Calculated properties

Na2CuO2 [Immm, #71] was studied in r2SCAN+U, where its energy above hull equals 14 meV/atom and its density equals 3.62 g/cm³.
CaHPO4 [P1] was studied in r²SCAN, where its energy above hull equals 0.0 meV/atom, its cohesive energy equals 5.33 eV/atom and its density equals 2.92 g/cm³. Experiment gives CaHPO4 (monetite, triclinic, P-1) a density of 2.89 g/cm³ (single crystal, 298 K, calculated from X-ray cell).
Within r2SCAN+rVV10, Cs4RbK3I8 [R-3m] is found to have an energy above hull of 27 meV/atom, a cohesive energy of 2.87 eV/atom, a density of 3.62 g/cm³ and a formation energy with spin-orbit coupling of -1.709 eV/atom.
Sr3EuCl8 [I4/mmm, #139] was studied in r2SCAN+rVV10, where its energy above hull equals 13 meV/atom, its cohesive energy equals 4.46 eV/atom and its density equals 3.47 g/cm³.
Tl2AgAl3F12 [R-3m, #166] was studied in r²SCAN, where its energy above hull equals 0.0 meV/atom, its cohesive energy equals 4.75 eV/atom, its density equals 5.49 g/cm³ and its formation energy with spin-orbit coupling equals -3.152 eV/atom.
Within r2SCAN+U, CaAgCrF6 [P-31c] is found to have an energy above hull of 50 meV/atom and a density of 3.99 g/cm³.
Y6TcI10 [P-1, #2] was studied in r2SCAN+rVV10, where its energy above hull equals 0.0 meV/atom, its cohesive energy equals 4.13 eV/atom, its density equals 5.04 g/cm³ and its formation energy with spin-orbit coupling equals -1.332 eV/atom.
Within r²SCAN, LiSc2NbN4 [Fmm2] is found to have an energy above hull of 2 meV/atom, a cohesive energy of 6.06 eV/atom and a density of 4.67 g/cm³.
Within r2SCAN+rVV10, CsLiZnTe2 [I-4m2, #119] is found to have an energy above hull of 0.0 meV/atom, a cohesive energy of 2.87 eV/atom, a density of 4.98 g/cm³ and a formation energy with spin-orbit coupling of -1.043 eV/atom.
Na3Sr3AlAs4 [P63mc] was studied in r2SCAN+rVV10, where its energy above hull equals 0.0 meV/atom, its cohesive energy equals 3.34 eV/atom and its density equals 3.66 g/cm³.
Within r2SCAN+U+rVV10, CsCr2Cl6 [P-31m] is found to have an energy above hull of 62 meV/atom and a density of 2.80 g/cm³.
SrMg2I6 [C2/m, #12] was studied in r2SCAN+rVV10, where its energy above hull equals 31 meV/atom, its cohesive energy equals 3.02 eV/atom, its density equals 4.33 g/cm³ and its formation energy with spin-orbit coupling equals -1.414 eV/atom.